Br2 Eu7 H12 [P-6] by DFT (r2SCAN) => depth of the opposite-spin VBM below the overall VBM 3.02 eV, energy of the other spin channel's band edge above the conduction band minimum 0.62 eV
Ag1 Mn2 O6 Pa1 [R3] by r2SCAN+U => depth of the opposite-spin VBM below the overall VBM 0.46 eV, energy of the other spin channel's band edge above the conduction band minimum 1.17 eV
K6 O6 Pu1 [R-3] by r2SCAN+U => depth of the opposite-spin VBM below the overall VBM 1.07 eV, energy of the other spin channel's band edge above the conduction band minimum 0.74 eV
Rb3Ni2PaO6 [C2/m] by r2SCAN+U => depth of the opposite-spin VBM below the overall VBM 0.27 eV, energy of the other spin channel's band edge above the conduction band minimum 0.01 eV
C1 Eu1 I2 N2 Sr1 [Cm] by DFT (r2SCAN) => depth of the opposite-spin VBM below the overall VBM 2.97 eV, energy of the other spin channel's band edge above the conduction band minimum 0.19 eV
Fe1 O8 Se2 Sr1 [P-1] by r2SCAN+U => depth of the opposite-spin VBM below the overall VBM 1.32 eV, energy of the other spin channel's band edge above the conduction band minimum 0.15 eV
Sr6AmO8 [Fm-3m] by DFT (r2SCAN) => depth of the opposite-spin VBM below the overall VBM 1.66 eV, energy of the other spin channel's band edge above the conduction band minimum 1.71 eV
Bi1 Cr1 Mg1 O5 [P2_1/c] by r2SCAN+U => depth of the opposite-spin VBM below the overall VBM 1.91 eV, energy of the other spin channel's band edge above the conduction band minimum 0.98 eV
AgMn6(P3O10)(P2O7)2 [P21/m] by r2SCAN+U => depth of the opposite-spin VBM below the overall VBM 0.14 eV, energy of the other spin channel's band edge above the conduction band minimum 0.02 eV
cerium fluorosulfide [P4/nmm] by DFT (r2SCAN) => depth of the opposite-spin VBM below the overall VBM 1.58 eV, energy of the other spin channel's band edge above the conduction band minimum 0.22 eV
La1 Ni1 O6 Te1 [C2] by r2SCAN+U => depth of the opposite-spin VBM below the overall VBM 0.66 eV, energy of the other spin channel's band edge above the conduction band minimum 1.62 eV
Eu2H2ICl [P4mm] by DFT (r2SCAN) => depth of the opposite-spin VBM below the overall VBM 2.92 eV, energy of the other spin channel's band edge above the conduction band minimum 0.52 eV
Li7Nb8O24 [P1] by DFT (r2SCAN) => depth of the opposite-spin VBM below the overall VBM 0.03 eV, energy of the other spin channel's band edge above the conduction band minimum 2.63 eV
Cl5 Li1 Rb1 U1 [C2/c] by r2SCAN+U => depth of the opposite-spin VBM below the overall VBM 3.21 eV, energy of the other spin channel's band edge above the conduction band minimum 0.48 eV
RbCrV2O7 [P2/c] by r2SCAN+U => depth of the opposite-spin VBM below the overall VBM 1.10 eV, energy of the other spin channel's band edge above the conduction band minimum 0.01 eV
Cu1 Hg1 O5 Pu1 [C2/c] by r2SCAN+U => depth of the opposite-spin VBM below the overall VBM 0.68 eV, energy of the other spin channel's band edge above the conduction band minimum 0.93 eV